First-principles data

C6H3ClN2O5 (P2_1) was studied in r2SCAN+rVV10, where its energy above the ground-state hull equals 594 meV atom⁻¹, its cohesive energy equals 4.83 eV/atom and its crystal density equals 1.91 g/cm3.
Sb3O7F (Cmmm) was studied in r2SCAN meta-GGA, where its energy above the ground-state hull equals 39 meV atom⁻¹, its cohesive energy equals 4.07 eV/atom, its crystal density equals 6.30 g/cm3 and its spin-orbit-corrected formation energy per atom equals -1.478 eV/atom.
CuGa2AsS2 (I-4m2) was studied in r2SCAN meta-GGA, where its energy above the ground-state hull equals 39 meV atom⁻¹, its cohesive energy equals 3.65 eV/atom and its crystal density equals 4.74 g/cm3.
In the lab, Y2O2S (hexagonal, P-3m1) shows a density of 4.9 g/cm³. Within r2SCAN meta-GGA, Y2O2S (P63/mmc) is found to have an energy above the ground-state hull of 12 meV atom⁻¹, a cohesive energy of 6.88 eV/atom and a crystal density of 4.86 g/cm3.
Within r2SCAN+U, NiSeO2 (P1) is found to have an energy above the ground-state hull of 327 meV atom⁻¹ and a crystal density of 4.79 g/cm3.
Cu2Ge(PO4)2(OH)2·4H2O (P2_1/c) was studied in r2SCAN meta-GGA, where its energy above the ground-state hull equals 0.0 meV atom⁻¹, its cohesive energy equals 4.24 eV/atom and its crystal density equals 3.09 g/cm3.
K2PdBrF3 (Amm2) was studied in r2SCAN meta-GGA, where its energy above the ground-state hull equals 5 meV atom⁻¹, its cohesive energy equals 3.52 eV/atom and its crystal density equals 3.79 g/cm3.
RbAuGa2Br8 (P-3) was studied in r2SCAN+rVV10, where its energy above the ground-state hull equals 50 meV atom⁻¹, its cohesive energy equals 2.84 eV/atom, its crystal density equals 4.74 g/cm3 and its spin-orbit-corrected formation energy per atom equals -0.947 eV/atom.
Within r2SCAN+rVV10, C24H42As2Br2Pd (P-1) is found to have an energy above the ground-state hull of 127 meV atom⁻¹, a cohesive energy of 4.27 eV/atom and a crystal density of 1.86 g/cm3.
RbNaSiF6 (P312) was studied in r2SCAN meta-GGA, where its energy above the ground-state hull equals 27 meV atom⁻¹, its cohesive energy equals 4.66 eV/atom and its crystal density equals 2.82 g/cm3.
AgZnAlF6 (P-31c) was studied in r2SCAN meta-GGA, where its energy above the ground-state hull equals 32 meV atom⁻¹, its cohesive energy equals 4.29 eV/atom and its crystal density equals 4.42 g/cm3.
BaErFe4O7 (C2) was studied in r2SCAN+U (remark: 4f levels left out), where its energy above the ground-state hull equals 47 meV atom⁻¹, its crystal density equals 6.00 g/cm3 and its total magnetic moment without the 4f contribution equals 0.00 μB per formula unit.
C6H4B2Cl6N2Se (C2/c) was studied in r2SCAN+rVV10, where its energy above the ground-state hull equals 192 meV atom⁻¹, its cohesive energy equals 4.65 eV/atom and its crystal density equals 2.10 g/cm3.
Within r2SCAN meta-GGA, NaLi2RhCl6 (R3) is found to have an energy above the ground-state hull of 34 meV atom⁻¹, a cohesive energy of 3.31 eV/atom and a crystal density of 2.86 g/cm3.
Ca3Mg2Cu2As4 (P-3m1) was studied in r2SCAN meta-GGA, where its energy above the ground-state hull equals 10 meV atom⁻¹, its cohesive energy equals 3.65 eV/atom and its crystal density equals 4.23 g/cm3.
RbSc5Se8 (C2/m) was studied in r2SCAN+rVV10, where its energy above the ground-state hull equals 0.0 meV atom⁻¹, its cohesive energy equals 5.07 eV/atom and its crystal density equals 4.41 g/cm3.
When CaZrO3 (perovskite type, Pnma) is measured, the density is 4.621 g/cm³ (X-ray cell volume). Within r2SCAN meta-GGA, CaZrO3 (Pbam) is found to have an energy above the ground-state hull of 27 meV atom⁻¹, a cohesive energy of 6.83 eV/atom and a crystal density of 4.55 g/cm3.
Within r2SCAN meta-GGA, AgTe2F11 (Ima2) is found to have an energy above the ground-state hull of 36 meV atom⁻¹, a cohesive energy of 3.26 eV/atom, a crystal density of 3.98 g/cm3 and a spin-orbit-corrected formation energy per atom of -2.026 eV/atom.
Within r2SCAN meta-GGA, alpha-KYbW is found to have an energy above the ground-state hull of 0.0 meV atom⁻¹, a cohesive energy of 6.14 eV/atom, a crystal density of 7.59 g/cm3 and a spin-orbit-corrected formation energy per atom of -2.675 eV/atom.
Within r2SCAN meta-GGA, Rb2NaIrO6 (Fm-3m) is found to have an energy above the ground-state hull of 73 meV atom⁻¹, a cohesive energy of 3.80 eV/atom, a crystal density of 5.34 g/cm3 and a spin-orbit-corrected formation energy per atom of -1.130 eV/atom.
Within r2SCAN+rVV10, ordered CsI0.2Br0.8 (I4/mmm) is found to have an energy above the ground-state hull of 51 meV atom⁻¹, a cohesive energy of 3.08 eV/atom, a crystal density of 3.75 g/cm3 and a spin-orbit-corrected formation energy per atom of -1.953 eV/atom.
Experimentally, CsBr (Pm-3m) has a cohesive energy of 139.7 kcal/mol and a density of 4.46 g/cm³ (single crystal, 298 K). Within r2SCAN+rVV10, rock-salt cesium bromide is found to have an energy above the ground-state hull of 42 meV atom⁻¹, a cohesive energy of 3.15 eV/atom and a crystal density of 3.75 g/cm3.
Within r2SCAN+U, Li3Nb2VO6 (C2/m) is found to have an energy above the ground-state hull of 94 meV atom⁻¹ and a crystal density of 5.15 g/cm3.
Tl3Ce3PuS8 (R-3m) was studied in r2SCAN+rVV10, where its energy above the ground-state hull equals 39 meV atom⁻¹, its cohesive energy equals 4.92 eV/atom, its crystal density equals 5.83 g/cm3 and its spin-orbit-corrected formation energy per atom equals -1.654 eV/atom.